Cu$_2$Na$_2$Si$_4$O$_{11}$ in #2
functional: r²SCAN shifted to the HSE06 gap
direct optical absorption onset E$_{onset}$ at 1 μm⁻¹: 4.65 eV
theoretical blueshift of the absorption onset from the bandgap: 0.21 eV
direct optical absorption onset E$_{onset}$ at 10 μm⁻¹: 4.66 eV
α at 589 nm (direct transitions only): 0.00 per μm
ideal solar cell efficiency η (thickness L = 0.5 μm, direct absorption): 0.0 %

MgY$_2$BaO$_5$ in #71
functional: r²SCAN shifted to the HSE06 gap
direct optical absorption onset E$_{onset}$ at 1 μm⁻¹: 5.09 eV
theoretical blueshift of the absorption onset from the bandgap: 0.61 eV
direct optical absorption onset E$_{onset}$ at 10 μm⁻¹: 5.77 eV
α at 589 nm (direct transitions only): 0.00 per μm
ideal solar cell efficiency η (thickness L = 0.5 μm, direct absorption): 0.0 %